Compound, Symmetry, System, Functional, Remark, Result
Ca₄NiO₆, R-3c, electrons, r2SCAN+U + spin-orbit coupling, -, maximum power factor divided by relaxation time at room temperature 16 ×10¹⁰ W/(m K² s); maximum power factor divided by relaxation time at 600 K 28 ×10¹⁰ W/(m K² s); maximum power factor divided by relaxation time at 900 K 31 ×10¹⁰ W/(m K² s)
Cs₂KNaOI₂, Immm, (001)-plane biaxial strain: -1.2%, PBEsol, -, "lowest zone-centre optic mode frequency (negative when imaginary) 25.13 cm⁻¹; relative permittivity ε_r (electronic contribution, averaged over directions) 3.321; static refractive index n(0) averaged over directions 1.822"
α-oxygen (O), -, -, PBEsol+D3(BJ), without LO-TO splitting, highest phonon wavenumber at q = 0 (without LO–TO splitting) 1603 cm⁻¹
C₄H₁₃NO₆P₂Zn, P-1, -, r2SCAN+rVV10, -, in-plane electron effective mass 1.3 m0; electron effective mass for density of states calculations 1.6 m0; 300 K effective density of conduction-band states N_C 5.2e+19 cm⁻³; energy difference between the first and second conduction bands 0.79 eV; effective mass of a hole (m*_h) 5.0 m0; effective mass of holes within the layers 3.3 m0
ordered TiSn₀.₅Si₁.₅, Pmmn, -, r2SCAN, -, incompressibility 111 GPa
Fe₆Ti₄O₁₅, P-1, -, r2SCAN+U, -, incompressibility 186 GPa
K₂PbNp₃S₈, R3m, -, r2SCAN+rVV10, -, distance to the convex hull 101 meV/atom; cohesive energy 4.72 eV/atom; ρ 4.86 g cm⁻³; DFT+SOC formation energy -1.531 eV/atom
Ca2La2Pt3, R-3m, -, r2SCAN, -, magnitude of e²qQ/h at the La site 20.7 MHz; highest ν_NQR(La) 4.44 MHz
TaTe₄, P4/mcc, under +2.25% shear between [110] and [001], PBEsol, -, lowest zone-centre optic mode frequency (negative when imaginary) 47.29 cm⁻¹
C₂H₂BrN₃Zn, P2₁/c, electrons, r2SCAN + spin-orbit coupling, -, maximum power factor divided by relaxation time at room temperature 9.1 ×10¹⁰ W/(m K² s); maximum power factor divided by relaxation time at 600 K 10 ×10¹⁰ W/(m K² s)
AgZn₂AlSe₄, I-42m, -, r2SCAN, -, principal component of the electric field gradient at the silver site 2.50 ×10²¹ V/m²; asymmetry parameter η of the Ag EFG tensor 0.00; principal component of the electric field gradient at the zinc site 1.07 ×10²¹ V/m²; asymmetry parameter η of the Zn EFG tensor 0.00; magnitude of e²qQ/h at the Zn site 3.15 MHz; highest ν_NQR(Zn) 0.944 MHz
ScMgAu₆, C2/m, -, r2SCAN, -, mean imaginary part of the interband dielectric function from 800 to 2500 nm 38
Ba₄Cu₂S₅O, C2/m, -, PBEsol, -, enthalpy of formation -1.56 eV/atom
Zr₂Pd₂AlSb, I-42d, -, r2SCAN + spin-orbit coupling, -, SOC-induced valence-band spin splitting 0.00 meV; spin splitting of the conduction band 0.00 meV; CB spin-splitting coefficient α 0.12 eV Å
C6H5Cl3Se, P-1, -, r2SCAN+rVV10, -, elastic constant C24 -0.1 GPa; elastic constant C25 0.7 GPa; elastic constant C26 -0.2 GPa; elastic constant C34 0.5 GPa; elastic constant C35 -1.4 GPa; elastic constant C36 -1.3 GPa
BiAuIn₄Se₈, R3m, -, r2SCAN+rVV10, -, in-plane (ab) electron effective mass 0.34 m0; c-axis electron effective mass 0.16 m0
NbRh₃, P6₃/mmc, -, r2SCAN, -, incompressibility 274 GPa
ZnAlON(010) slab, Pmc2₁, "terminated by Zn over N, from the bulk band edges", r2SCAN, -, surface ionisation energy 6.16 eV
ScRhAs(11-21) slab, P-62m, terminated by 2 As over 2 Sc, r2SCAN, -, work function 3.95 eV
TiTaMn₂, P4/mmm, -, r2SCAN, -, net magnetic moment μ 0.15 Bohr magnetons per atom
La₆Au₂CO, P2₁/c, -, r2SCAN, -, shear modulus 24.5 GPa; Young's modulus (Y) 65.8 GPa; Poisson coefficient 0.34; ρ 7.97 g cm⁻³; B 69.2 GPa; elastic anisotropy index Aᵁ 0.13
In(101) on a CaTiO₃(100) substrate, -, -, r2SCAN+rVV10 with HSE06 band edges, -, n-SBH 0.06 eV
Mn₂PdN, Pmmn, -, r2SCAN, -, density of states at the Fermi level 0.28 per eV per atom
BaVS₃, Pnma, -, r2SCAN shifted to the HSE06 gap, -, refractive index at 589 nm for light polarized along a 3.77; index of refraction along b at a wavelength of 589 nm 2.98; real part of the refractive index for E ∥ c at 589 nm 3.32
BaPd₂P₂, P4/mmm, electrons, r2SCAN + spin-orbit coupling, "The undoped crystal's own electrons and holes change the coefficient by 10 μV/K or more up to 10²¹ per cm³ at 300 K, up to 10²¹ at 600 K and up to 10²¹ at 900 K, and the second set's often at heavier doping and lower temperature too. Those values hang on the overlap, and on giving electrons and holes the same relaxation time. r2SCAN can close a real gap", maximum power factor divided by relaxation time at room temperature 0.054 ×10¹⁰ W/(m K² s); maximum power factor divided by relaxation time at 600 K 0.66 ×10¹⁰ W/(m K² s); maximum power factor divided by relaxation time at 900 K 2.0 ×10¹⁰ W/(m K² s)
ordered Mg₀.₅Hg₀.₅O, R-3m, "magnesium-on-mercury antisite (Mg_Hg), in equilibrium with the competing phases the host would decompose into", r2SCAN with HSE06 band edges, -, "defect formation energy ΔH_D,q (q = +1, E_F = E_V) 2.72 eV; defect formation energy ΔH_D,q (q = 0, E_F = E_V) 2.82 eV; defect formation energy ΔH_D,q (q = -1, E_F = E_V) 6.17 eV; defect formation energy ΔH_D,q (q = -2, E_F = E_V) 9.95 eV"
InIr(BO₃)₂, R-3, -, HSE06, -, theoretical smallest valence-to-conduction band separation at the same k-point 4.19 eV
CuIn2PS2, I-4m2, C on P's site, r2SCAN with HSE06 band edges, -, acceptor level (-/0) above E_v 0.05 eV; acceptor level (-/0) below E_c 0.93 eV
Zn₂TaN₃, Cmc2₁, iron substituting for zinc (Fe_Zn), r2SCAN with HSE06 band edges, -, no-phonon line energy for hole trapping by the defect in charge state 0 2.04 eV; structural relaxation energy after a defect of charge 0 captures a hole 0.45 eV; mean phonon energy ħω for hole capture at q = 0 64 meV; lower bound on the Huang–Rhys factor S for hole capture in charge state 0 7.1; photoluminescence peak energy for radiative recombination of a valence-band hole with the defect in charge state 0 1.59 eV
Hf₃Sn, P6₃/mmc, -, HSE06, doubtful: the cell is unstable against strain in DFT, elastic constant C11 123.1 GPa; elastic constant C12 170.4 GPa; elastic constant C13 67.15 GPa; elastic constant C33 222.5 GPa; elastic constant C44 46.60 GPa
Sc₃Y₂Ga₂N₇, R3m, -, MACE-MPA-0 (machine-learned potential), -, incompressibility 175 GPa
Co2PtTe4, Fd-3m, -, r2SCAN, -, Re ε_r at 633 nm wavelength 3.7; imaginary relative permittivity (2nk) at 633 nm 19